{"formula": "pyrite-type copper disulfide", "xc": "r2SCAN", "states at the Fermi level [per eV per atom]": 0.48}
{"formula": "Ag2AuBi", "sg": "Cmcm", "xc": "r2SCAN", "states at the Fermi level [per eV per atom]": 0.28}
{"formula": "K3Y2HfS6", "sg": "C2/m", "xc": "r2SCAN", "states at the Fermi level [per eV per atom]": 0.35}
{"formula": "Y2PtAg3", "sg": "Pmm2", "xc": "r2SCAN", "states at the Fermi level [per eV per atom]": 0.63}
{"formula": "Sr4AgZn3", "sg": "Pmm2", "xc": "r2SCAN", "states at the Fermi level [per eV per atom]": 0.78}
{"formula": "EuNi9Si2", "sg": "I4_1/amd", "xc": "r2SCAN", "states at the Fermi level [per eV per atom]": 1.08}
{"formula": "Mg3Zr12Ti", "sg": "P4/mmm", "xc": "r2SCAN", "states at the Fermi level [per eV per atom]": 1.09}
{"formula": "ScMgIrZn", "sg": "F-43m", "xc": "r2SCAN", "states at the Fermi level [per eV per atom]": 0.52}
{"formula": "WFeRh2", "sg": "I4/mmm", "xc": "r2SCAN", "states at the Fermi level [per eV per atom]": 0.58}
{"formula": "Fe5Ga2Al", "sg": "I4/mmm", "xc": "r2SCAN", "states at the Fermi level [per eV per atom]": 0.56}
{"formula": "TaNiAu", "sg": "Imm2", "xc": "r2SCAN", "states at the Fermi level [per eV per atom]": 0.52}
{"formula": "Zr8ON2", "sg": "C2/m", "xc": "r2SCAN", "states at the Fermi level [per eV per atom]": 0.58}
{"formula": "VPd9In2", "sg": "P4/mmm", "xc": "r2SCAN", "states at the Fermi level [per eV per atom]": 0.63}
{"formula": "VPdAl2", "sg": "P4/mmm", "xc": "r2SCAN", "states at the Fermi level [per eV per atom]": 0.36}
{"formula": "VRh2Ir8", "sg": "C2/m", "xc": "r2SCAN", "states at the Fermi level [per eV per atom]": 0.90}
{"formula": "Hf2AlGe4", "sg": "P-4m2", "xc": "r2SCAN", "states at the Fermi level [per eV per atom]": 0.27}
{"formula": "SmAuGe", "sg": "P63mc", "xc": "r2SCAN", "states at the Fermi level [per eV per atom]": 0.21}
{"formula": "Sr3CuGa2", "sg": "Pnma", "xc": "r2SCAN", "states at the Fermi level [per eV per atom]": 0.74}
{"formula": "Ti3CoZn", "sg": "P21/m", "xc": "r2SCAN", "states at the Fermi level [per eV per atom]": 0.63}
{"formula": "Sc3AgAl3Sn2", "sg": "P-62m", "xc": "r2SCAN", "states at the Fermi level [per eV per atom]": 0.46}
{"formula": "La6PdSb2", "sg": "P-62m", "xc": "r2SCAN+rVV10", "states at the Fermi level [per eV per atom]": 0.76}
{"formula": "MgRh3B", "sg": "Pm-3m", "xc": "r2SCAN", "states at the Fermi level [per eV per atom]": 0.64}
{"formula": "LaYCu2Ge2", "sg": "P-3m1", "xc": "r2SCAN", "states at the Fermi level [per eV per atom]": 0.25}
{"formula": "Mg4Pt2Au3", "sg": "C2/m", "xc": "r2SCAN", "states at the Fermi level [per eV per atom]": 0.24}